Calculated properties

| Compound | Symmetry | System | Method | Lattice thermal conductivity κL of an individual 100 nm crystallite along the a axis [W/(m K)] | Intragrain lattice thermal conductivity along b for a grain size of 100 nm [W/(m K)] | Phonon thermal conductivity in the c direction inside one 100 nm grain [W/(m K)] |
|---|---|---|---|---|---|---|
| Cs2Sn(IO3)6 | R-3 | at 600 K | DFT-r2SCAN | 0.69 | 0.69 | 0.76 |
| BaSnP2Se8 | P-3 | at 300 K | r2SCAN+rVV10 | 0.49 | 0.49 | 0.39 |
| Cr₃GaMn₂S₈ | R3̄m | at T = 300 K | DFT-r2SCAN | 5.1 | 5.1 | 4.8 |
| K₂Zn₃Se₄O₁₂ | C2/c | at T = 300 K | DFT-r2SCAN | 0.48 | 0.73 | 0.73 |